Computed values

r2SCAN meta-GGA gives orthorhombic K2Ni2O4Rb (Cmcm) (remark: another spin order may be lower) a magnetic moment per formula unit of 1.00 μB.
r2SCAN meta-GGA gives Hf4Nb6InSn4C8 (P2/m) a magnetic moment per formula unit of 0.00 μB.
r2SCAN meta-GGA predicts that SrMn2SbAs (I4mm) has a magnetic moment per formula unit of 0.00 μB.
GGA-PBEsol gives tetragonal MnPd3Pt4 (I4/mmm) a magnetic moment per formula unit of 4.62 μB.
r2SCAN meta-GGA predicts that BaLu2ZnO5 (I4/mcm) has a magnetic moment per formula unit of 0.00 μB.
r2SCAN+rVV10 gives CsCu2F5 (I41md) a magnetic moment per formula unit of 0.00 μB.
r2SCAN+rVV10 predicts that orthorhombic BeHgTe6Zn4 (C222) has a magnetic moment per formula unit of 0.00 μB.
r2SCAN meta-GGA predicts that rock-salt LaO (Fm-3m) has a magnetic moment per formula unit of 0.00 μB.
r2SCAN meta-GGA predicts that Pt4Ag3Au5 (P-62m) has a magnetic moment per formula unit of 0.00 μB.
HSE06+D3(BJ) gives rhombohedral Br6Cu2Rh (R-3) (remark: another spin order may be lower) a magnetic moment per formula unit of 1.00 μB.
rVV10 predicts that tetragonal Al8Co3MnNi4 (I4/mmm) (remark: another spin order may be lower) has a magnetic moment per formula unit of 0.62 μB.
r2SCAN+rVV10 gives Cu2MgI4 (P-3m1) a magnetic moment per formula unit of 0.00 μB.
r2SCAN meta-GGA gives BaLa4Ti4O15 (P3c1) a magnetic moment per formula unit of 0.00 μB.
r2SCAN+U gives monoclinic Mn2O8V3 (C2/m) a magnetic moment per formula unit of 13.0 μB.
PBE+U gives Eu3Pd6Ge2 (Im-3m) (remark: another spin order may be lower) a magnetic moment per formula unit of 21.59 μB.
HSE06 hybrid DFT gives tetragonal BrNZn2 (I-42d) a magnetic moment per formula unit of 0.00 μB.
r2SCAN+rVV10 predicts that Tl2Te5 (C2/m) has a magnetic moment per formula unit of 0.00 μB.
r2SCAN+rVV10 predicts that Ba6Rh2Ag (C2/m) (remark: the magnetic order is undecided) has a magnetic moment per formula unit of 0.32 μB.
r2SCAN meta-GGA predicts that orthorhombic BaCuSe3Y (Cmcm) has a magnetic moment per formula unit of 0.00 μB.
r2SCAN+U predicts that rhombohedral Ge3Li2MnO8 (R-3m) has a magnetic moment per formula unit of 0.00 μB.
r2SCAN+rVV10 predicts that rhombohedral BiCuP2Se6 (R-3) has a magnetic moment per formula unit of 0.00 μB.
r2SCAN meta-GGA predicts that cubic AsCu6Ge (Fm-3m) has a magnetic moment per formula unit of 0.00 μB.
r2SCAN meta-GGA predicts that cubic Mn2PtZn (F-43m) has a magnetic moment per formula unit of 0.2 μB.
r2SCAN+U predicts that orthorhombic Cl4CoNi (Imma) has a magnetic moment per formula unit of 5.00 μB.